orthorhombic Re2U was studied in DFT-r2SCAN, where its longest center-to-vertex distance in the U coordination polyhedron equals 2.698 Å.